r²SCAN+U run on MoFeSr4O8 (C2/m) finished: minimum molybdenum–oxygen bond distance d_min = 1.88 Å, minimum iron–oxygen bond distance d_min = 1.98 Å, minimum strontium–oxygen bond distance d_min = 2.42 Å